{"compound": "MnSnBr4", "space_group": "C2/m", "method": "r²SCAN+U+rVV10", "density-of-states mass m_d* for holes [m0]": 0.87, "effective density of states in the valence band at 300 K [cm^-3]": 2e+19, "separation of the two highest valence bands in the VBM spin channel [eV]": 0.32}
{"compound": "Ca2MnAlO5", "space_group": "Ima2", "method": "HSE", "density-of-states mass m_d* for holes [m0]": 1.1, "effective density of states in the valence band at 300 K [cm^-3]": 2.9e+19}
{"compound": "BiGaS6Y2", "space_group": "P21/m", "method": "r²SCAN+rVV10", "density-of-states mass m_d* for holes [m0]": 1.8, "effective density of states in the valence band at 300 K [cm^-3]": 6.2e+19, "valence-band separation E_v1 − E_v2 [eV]": 0.17}
{"compound": "WO2F2 (tungsten difluoride dioxide)", "space_group": "Cc", "method": "r²SCAN+rVV10", "density-of-states mass m_d* for holes [m0]": 5.3, "effective density of states in the valence band at 300 K [cm^-3]": 3.1e+20, "valence-band separation E_v1 − E_v2 [eV]": 0.89}